Simulation summary

At the PBE level, MgZnSn₂O₆ (R3) shows a volume of the conventional unit cell (hexagonal axes) of 353.9 Å³ and a number of atoms in the cell of 30.
According to SevenNet-0 (machine-learned potential), BaCu2O2 (I41/amd) has a volume of the conventional unit cell (20 atoms) of 339.8 Å³ and a volume per atom of 16.99 Å³.
According to PBEsol, Sr₂MnSnO₆ (P4/mmm) (remark: not the ground state) has a volume of the conventional unit cell (Z = 1) of 122.0 Å³.
At the PET-OMat-S (machine-learned potential) level, MgHf4InN2 (P-6m2) shows a volume of the conventional unit cell of 137.2 Å³, a number of formula units Z of 1 and a volume per atom of 17.16 Å³.
According to PBEsol, Ba₃GaO₅ (I4/mcm) has a volume of the conventional unit cell of 599.7 Å³, a number of formula units Z of 4 and a volume per atom of 16.66 Å³.
According to r2SCAN, La₂CoCu (Amm2) has a volume of the conventional unit cell of 192.0 Å³ and a number of formula units Z of 2.
At the PBEsol level, Zr₅GaSn₂ (I4/mcm) shows a volume of the conventional unit cell of 667.8 Å³, a number of atoms in the cell of 32 and a volume per atom of 20.87 Å³.
At the PBEsol level, Hf₂Zr₂C (P3̄m1) shows a volume of the conventional unit cell of 92.79 Å³ and a number of formula units Z of 1.
According to r2SCAN, CdZnTe2 (I-42d) has a volume of the conventional unit cell of 509.9 Å³ and a number of formula units Z of 4.
According to r2SCANh, Mg₅ZnN₄ (Pmmn) has a volume of the conventional unit cell of 241.2 Å³ and a number of formula units Z of 2.
According to MACE-MPA-0 (machine-learned potential), Cr3P (I-4) (remark: doubtful) has a volume of the conventional unit cell of 359.9 Å³, a number of atoms in the cell of 32 and a volume per atom of 11.25 Å³.
At the PBEsol level, Cd₅STe₄ (Cm) shows a volume of the conventional unit cell of 644.3 Å³ and a number of formula units Z of 2.
At the PBEsol level, Be₂Cd₂SeTe₃ (Fmm2) shows a volume of the conventional unit cell (32 atoms) of 838.8 Å³ and a volume per atom of 26.21 Å³.
According to r2SCAN, SrAlSi (P6̄m2) has a volume of the conventional unit cell (3 atoms) of 74.82 Å³.
At the PBE level, dilead molybdate (C2/m) shows a volume of the conventional unit cell (Z = 4) of 596.5 Å³ and a volume per atom of 18.64 Å³.
According to PET-OMat-S (machine-learned potential), CsRbAg2Br6 (I-4m2) (remark: doubtful: the cells may differ in a second way, such as a distortion that only some of them made, so their differences needn't come from the stated change) has a volume of the conventional unit cell (20 atoms) of 683.2 Å³.